Calculated properties

Formula & Space group & System & experimental value & Method & Remark & Result \\
\hline
Ti(0001) on Li2O(111) (antifluorite type) & - & - & - & r²SCAN+rVV10 & this method failed a lab check: a work of adhesion's change between two substrates & interfacial work of separation 1.15 J m-2; work of adhesion (limited to the metal's work of cohesion) 1.15 J m-2; θc 121 ° \\
GeNb2Se4 & P2_1/c & - & - & r²SCAN+rVV10 & - & centroid of the occupied Se 4p PDOS (E_VBM = 0) -3.69 eV \\
Co2O4Si & I-42d & - & - & DFT-HSE06 & - & computed band gap 4.09 eV \\
CeRbTe4 & P4/nbm & - & - & r²SCAN+rVV10 & - & principal EFG component Vzz at the Rb site -1.63 ×10²¹ V/m²; (Vxx − Vyy)/Vzz at the Rb site 0.00; size of the Rb NMR quadrupolar coupling CQ 5.26 MHz; Rb NQR frequency ν_NQR (highest line) 2.63 MHz; principal EFG component Vzz at the Te site 71.8 ×10²¹ V/m²; (Vxx − Vyy)/Vzz at the Te site 0.16 \\
NbCrN in contact with AlSb(110) & - & - & - & r²SCAN with HSE06 band edges & this method failed its lab check & n-SBH 0.59 eV; p-SBH 0.98 eV \\
Zn2PdO4 & P4122 & at 300 K & - & DFT-r2SCAN & - & phonon frequency below which 50% of the heat is carried for a grain size of 100 nm 73 cm-1; phonon frequency below which 90% of the heat is carried for a grain size of 100 nm 143 cm-1 \\
CoFeGaRu & P4_2/mmc & - & - & DFT-PBEsol & - & crystallographic density Dx 9.713 g/cm3; mean distance to the closest neighbouring atom 2.512 Å \\
MgPd5Zn2 & I4/mmm & (100) facet, 4.1 Å slab & - & BEEF-vdW & doubtful: it includes the strain energy of another functional's geometry & surface energy γ 1.26 J m-2 \\
Ta2NbWRu2 & Cmmm & - & - & DFT-PBEsol & - & minimum optical phonon frequency ω_min at the Γ point (imaginary modes negative) 101.9 cm-1; λ 0.535; mean free path le of conduction electrons at room temperature 6.754 nm \\
TaCrPt6 & P4/mmm & - & - & DFT-r2SCAN & - & principal EFG component Vzz at the Ta site -3.36 ×10²¹ V/m²; (Vxx − Vyy)/Vzz at the Ta site 0.00; size of the Ta NMR quadrupolar coupling CQ 258 MHz; Ta NQR frequency ν_NQR (highest line) 55.2 MHz; principal EFG component Vzz at the Cr site -2.24 ×10²¹ V/m²; (Vxx − Vyy)/Vzz at the Cr site 0.00 \\
Be2SeTe3Zn2 & C2 & - & - & DFT-HSE06 & - & mean atomic volume 24.0 Å³ per atom \\
InLiPtTi & F-43m & - & - & DFT-r2SCAN & - & crystallographic density Dx 9.56 g/cm3; energy above the lowest-energy combination of other phases -63 meV/atom; cohesive energy 4.34 eV atom⁻¹ \\
CmHCl2 & R3m & - & - & r²SCAN+rVV10 & - & effective mass of electrons 12.00 m_0 \\
zinc-blende MnTe & - & - & MnTe (NiAs type, P63/mmc): ordered moment 5 μB (for Mn) & WC & not the ground state & density of states within about 0.2 eV of the Fermi energy 0.480 states/eV per atom; avg. Fermi velocity vF 1.255 10⁵ m/s; spin polarisation in the vicinity of the Fermi level -78.53 %; highest spin magnetic moment among all atomic sites 4.394 μ_B \\
B5O12Tm3 & Pmna & substitutional carbon on the oxygen site (C_O), Wyckoff position 4g (0.25, 0.34, 0.25), chemical potential limit giving the lowest defect formation energy & - & r²SCAN with HSE06 band edges & further charges may be stable & E_f(q = +1, EF = E_VBM) 2.61 eV; E_f(q = 0, EF = E_VBM) 5.25 eV; E_f(q = -1, EF = E_VBM) 7.96 eV \\
Nb2VS4 & Pnnm & - & - & DFT-r2SCAN & - & enthalpy of formation -1.36 eV atom⁻¹ \\
Fm-3m ScS(100)/F-43m TaRuSb(110) junction & - & - & - & r²SCAN+rVV10 & - & shortest nearest-neighbour distance across the interface 2.50 Å; dipole-induced potential shift at the interface -1.15 eV \\
BS4ScSr & P2_1/m & - & - & DFT-r2SCAN & - & mean Bader charge on strontium atoms 1.57 e; mean Bader charge on scandium atoms 1.88 e; mean Bader charge on boron atoms 1.65 e; mean Bader charge on sulfur atoms -1.28 e \\
DyFe2Si2 & I4/mmm & (103) facet & - & DFT-r2SCAN & - & E_vac − EF 3.93 eV \\
RbCeNiF6 & P-31c & - & - & r²SCAN+U & - & DOS effective mass md* of the conduction band 48 m_0; NC (300 K) 8.3e+21 cm⁻³; energy separation to the next conduction band of the same spin 0.00 eV; opposite-spin CB edge relative to the overall CB minimum 0.12 eV; density-of-states mass md* for holes 35 m_0; effective DOS Nv (T = 300 K) 5.1e+21 cm⁻³ \\
Sr2MgTeO6 & C2/m & (31-1) surface, ending in O over O, from the bulk band edges & - & DFT-HSE06 & - & surface electron affinity χ 3.04 eV \\
AsF7Rb3 & P4/mbm & - & - & DFT-r2SCAN & - & principal EFG component Vzz at the As site 0.91 ×10²¹ V/m²; (Vxx − Vyy)/Vzz at the As site 0.36; size of the As NMR quadrupolar coupling CQ 6.81 MHz; As NQR frequency ν_NQR (highest line) 3.47 MHz \\
Cu2S & Pn-3m & - & - & DFT-r2SCAN & - & shortest Cu–S bond length 2.12 Å \\
γ-O7Si2Y2 & - & vacancy on the silicon sublattice (V_Si) & - & r²SCAN with HSE06 band edges & - & charge-state transition level (1+/0) referenced to the VBM 2.19 eV; charge-state transition level (1+/0) under the CBM 4.53 eV; charge-state transition level (0/2-) referenced to the VBM 2.52 eV; charge-state transition level (0/2-) under the CBM 4.21 eV; charge-state transition level (3-/4-) referenced to the VBM 3.90 eV; charge-state transition level (3-/4-) under the CBM 2.83 eV \\
Ia-3 Lu2O3(110)/F-43m CdS(110) junction & - & - & - & r²SCAN+rVV10 & - & interfacial work of separation 0.793 J m-2; shortest nearest-neighbour distance across the interface 2.22 Å; dipole-induced potential shift at the interface -1.59 eV \\
CsCeCdSe3 & Cmcm & - & band gap 2.4 eV (orthorhombic) & DFT-HSE06 & - & computed minimum direct band gap 3.11 eV \\
Immm Ti3B4(001)/F-43m ScPtSb(110) junction & - & - & - & r²SCAN+rVV10 & this method failed a lab check: work of separation & interfacial work of separation 2.44 J m-2 \\
BiIn4Sn5 & P4/mmm & - & - & DFT-r2SCAN & - & shortest In–Sn bond length 3.32 Å; NN Bi–Bi separation 3.42 Å \\
F6Hg3MoSe2 & P-1 & - & - & r²SCAN+U & - & effective DOS Nv (T = 300 K) 1e+20 cm⁻³; separation of the two highest valence bands in the VBM spin channel 0.04 eV; absolute energy difference between the majority- and minority-spin VBMs 1.58 eV \\
ClGaSe & P2_1/m & - & - & HSE06+D3 & without LO-TO splitting & ω_max(Γ) 426 cm-1 \\
CdGeRb2Se4 & I-42m & - & - & DFT-r2SCAN & - & hole effective mass (harmonic mean over directions) 0.719 m_0 \\
BaF4Mn & Cmc2_1 & (010) facet, top layer F, then F and Ba, from the bulk band edges & - & DFT-HSE06 & - & surface IP 6.50 eV \\